BaSrAsBr [R3m] by r²SCAN+rVV10 → me* in the ab plane 0.46 m_0, electron effective mass along the c axis 0.45 m_0
intermetallic Cu2InSn [Pmm2] by r2SCAN → bare intraband plasma frequency ħω_p 6.12 eV, lowest of the three principal unscreened plasma energies 5.81 eV, energy of the lowest-lying plasmon 12.44 eV, negative of the ratio of the real to the imaginary part of the permittivity at 633 nm 0.94, total solar absorptance of an opaque surface 22 %, visible light transmittance of a 10 nm film 19 %
FeCoSi2 [P21], double counting: fixed, bands: r2scan, kelvin: 600, wavelength: 5000 by r²SCAN+DMFT at 600 K with a fixed double counting → energy gap of the paramagnetic phase in the DMFT optical-response calculation 0.0 eV, DMFT reflectance at 5000 nm 75 %, absorption coefficient at a wavelength of 5000 nm from dynamical mean-field theory 16.3 per μm, optical spectral weight ratio SW_DMFT/SW_band (0.5 eV cutoff) 81 %, DMFT solar absorptance of a flat surface 55 %, daylight transmittance of a 10 nm film of the metal from dynamical mean-field theory 28 %
Pb5ZnSTe5 [P3m1] by r²SCAN+SOC → formation energy from the elements -0.31 eV per atom
Ca3Ni6SiB2 [R-3m] by r2SCAN → Drude plasma energy ħΩ_p 2.96 eV, √⟨v_F²⟩ 3.46 ×10⁵ m/s, ρλ 21.4 ×10⁻¹⁶ Ω m², ωp,min 2.28 eV, largest principal plasma frequency 4.00 eV, ρλ product along the best axis 12.8 ×10⁻¹⁶ Ω m²
intermetallic La2IrPt4Ga3 [P-4m2] by r2SCAN → small-sphere absorption in water over the 400–700 nm range 20 μm²/μm³, small-sphere absorption in water over the 700–1350 nm range 4.8 μm²/μm³
Y3InN [Pm-3m] by r²SCAN with the coupling to phonons → γ (r2SCAN, with SOC correction if any) 5.65 mJ/(mol K²)
LaCoSeO6 [P312] by r²SCAN+U → longitudinal e_max 0.26 C m⁻², highest longitudinal piezoelectric charge constant d 2.6 pC/N, largest shear piezoelectric strain coefficient 6.2 pC/N, absolute hydrostatic piezoelectric constant dh 0.0 pC/N, longitudinal g_max 19.3 mV m/N, (k_t²)_max 0.2 %